Computed values

compound; symmetry; theory; result
Ag₂MgZn₉; P6/mmm, No. 191; r2SCAN; "E above hull 83 meV per atom; E_coh 1.71 eV/atom; DOS at the Fermi level 0.22 per eV per atom; unenhanced Sommerfeld coefficient γ 6.2 mJ/(mol K²); D_calc 7.37 g/cm3"
Ba₄OSbTe; Cmcm, No. 63; r2SCAN+rVV10; "E above hull 66 meV per atom; E_coh 4.30 eV/atom; DOS at the Fermi level 0.69 per eV per atom; unenhanced Sommerfeld coefficient γ 11.41 mJ/(mol K²); D_calc 5.43 g/cm3; formation energy with SOC -1.862 eV/atom"
CMnSc₂Zn; P4/mmm, No. 123; r2SCAN; "E above hull 0.0 meV per atom; E_coh 4.56 eV/atom; DOS at the Fermi level 0.51 per eV per atom; unenhanced Sommerfeld coefficient γ 6.00 mJ/(mol K²); D_calc 4.64 g/cm3"
La3Ni8Zn3; Immm; r2SCAN; "E above hull 60 meV per atom; E_coh 4.09 eV/atom; DOS at the Fermi level 0.61 per eV per atom; unenhanced Sommerfeld coefficient γ 20.3 mJ/(mol K²); D_calc 7.72 g/cm3"